Calculated properties

According to r²SCAN, tetragonal rutile stannic oxide (-2.4% biaxial strain in the (001) plane) has an orientationally averaged effective hole mass (harmonic average) of 1.365 m_0, an elastic strain energy of 15.47 meV atom⁻¹ and a ⟨σ<sub>∥</sub>⟩ (tension positive) of -8.461 GPa.